Calculated properties

- CsAgMgTe2 [P21/c]: r2SCAN+rVV10 volume of the unit cell 1310 Å³, number of atoms in the cell 40